Computed values

- Cs2KSb (F-43m, cubic): r2SCAN+rVV10 magnetic moment 0.00 μB per formula unit
- B5Sc3Zn (Cmcm, orthorhombic): r²SCAN net magnetisation 0.00 μB per formula unit
- Cd3P3Pr (P63/mmc, hexagonal): r²SCAN (remark: 4f moments left out) net moment 0.00 μB/formula unit
- SnSe (P4/nmm): vdW-DF-cx total spin moment per formula unit 0.00 μB
- Zr2AgH2 (I4/mmm): r²SCAN total magnetic moment 0.00 μB per formula unit
- B2C18F12O4 (P21/c, monoclinic): r2SCAN+rVV10 total magnetic moment per formula unit 0.00 μB
- Cu6FeGeSe8 (F-43m, cubic): r²SCAN magnetic moment 2.41 μB per formula unit
- BeF7RbSi (P3m1, trigonal): r2SCAN0 net magnetic moment 0.00 μB per formula unit